[DFT-r2SCAN] BaZn3Sn4O12 (space group Im-3): quadrupole asymmetry parameter for tin = 0.00, electric field gradient Vzz at O = -7.92 ×10²¹ V/m², quadrupole asymmetry parameter for oxygen = 0.93, size of the O NMR quadrupolar coupling CQ = 4.90 MHz, highest-frequency O NQR line = 1.31 MHz
[DFT-r2SCAN] rhombohedral RbNF₆ (space group #148): quadrupole asymmetry parameter for fluorine = 0.03
[DFT-r2SCAN] tetragonal RhPdPt₂ (space group #123): quadrupole asymmetry parameter for rhodium = 0.00, quadrupole asymmetry parameter for palladium = 0.00
[DFT-r2SCAN] tetragonal Li₂Ti₂Ir₂GaSi (space group #115): quadrupole asymmetry parameter for silicon = 0.00
[r2SCAN+rVV10] hexagonal La₂NiBeI (space group #187): quadrupole asymmetry parameter for beryllium = 0.00, size of the Be NMR quadrupolar coupling CQ = 0.600 MHz, highest-frequency Be NQR line = 0.300 MHz, electric field gradient Vzz at I = 12.4 ×10²¹ V/m², quadrupole asymmetry parameter for iodine = 0.00, size of the I NMR quadrupolar coupling CQ = 207 MHz
[r2SCAN+U] cubic HgCr₂O₄ (space group #227): quadrupole asymmetry parameter for oxygen = 0.00, size of the O NMR quadrupolar coupling CQ = 1.43 MHz, highest-frequency O NQR line = 0.428 MHz
[DFT-r2SCAN] tetragonal Ta₂RhPt (space group #139): quadrupole asymmetry parameter for tantalum = 0.00, electric field gradient Vzz at Rh = -2.97 ×10²¹ V/m², quadrupole asymmetry parameter for rhodium = 0.00
[DFT-r2SCAN] trigonal LiCaAlF₆ (space group #163): quadrupole asymmetry parameter for aluminum = 0.00, size of the Al NMR quadrupolar coupling CQ = 0.342 MHz, highest-frequency Al NQR line = 0.103 MHz, electric field gradient Vzz at F = 6.04 ×10²¹ V/m², quadrupole asymmetry parameter for fluorine = 0.45